First-principles data

We ran DFT-HSE06 on MgZn5O6 (P31m, #157) (remark: doubtful: it includes the strain energy of another functional's geometry) and found that its energy relative to the composition-weighted average of ZnO and MgO in their P63mc forms is -3.550 meV atom⁻¹.